compound & symmetry & case & functional & result \\
\hline
MgB4 & Pnma & (001) slab, top layer 2 B, then MgB2 & r²SCAN & mean tensile surface stress (τ11 + τ22)/2 0.8 N/m \\
NaCuSe & P4/nmm & holes & HSE06 + SOC & thermopower at 900 K for a doping level of 1e+18 cm⁻³ 715 uV/K; thermopower at 900 K for a doping level of 1e+19 cm⁻³ 523 uV/K; thermopower at 900 K for a doping level of 1e+20 cm⁻³ 330 uV/K; thermopower at 900 K for a doping level of 1e+21 cm⁻³ 156 uV/K \\
Li4SrP2 & R-3m & Li vacancy, site 6c at 0 0 0.43, in the growth that favours it most & r2SCAN with HSE06 band edges & defect formation enthalpy with the Fermi energy at midgap 0.55 eV \\
Pd4Pt7In & P-1 & - & r²SCAN & number of 4d electrons per palladium atom in filled states 9.3; occupied Pd 4d band center relative to the Fermi level -2.68 eV; number of 5d electrons per platinum atom in filled states 9.0; occupied Pt 5d band center relative to the Fermi level -3.14 eV; number of 5s electrons per indium atom in filled states 1.1; occupied In 5s band center relative to the Fermi level -7.16 eV \\